DFT results

Q: What does r2SCAN+rVV10 with HSE06 band edges give for single-layer phosphorene supported on Au (110) (remark: this method failed a lab check: a barrier's change between two contacts, against spectra)?
A: The Ec − EF at the interface is 0.447 eV and the EF − Ev at the interface is 1.07 eV.

Q: What does r2SCAN with HSE06 band edges give for CdZnTe2 (110) covered by HfB2 (remark: this method failed a lab check: a barrier's change between two contacts on one III–V crystal; this method failed a lab check: a barrier's change between two nitrides or other such compounds on Si or Ge)?
A: The Ec − EF at the interface is 0.449 eV and the EF − Ev at the interface is 1.03 eV.

Task: estimate the r2SCAN+rVV10 with HSE06 band edges result for a Pmmn CuTe (001) contact on R-3m B6O (10-11) (remark: this method failed a lab check: a barrier's change between two metals on one substrate).
Answer: Ec − EF at the interface 1.65 eV and EF − Ev at the interface 1.15 eV

Task: estimate the r2SCAN+rVV10 with HSE06 band edges result for a Pbcn Mo2C (101) contact on R-3m Ba2NF (0001) (remark: this method failed a lab check: a barrier's change between two metals on one substrate).
Answer: Ec − EF at the interface 1.24 eV and EF − Ev at the interface 0.596 eV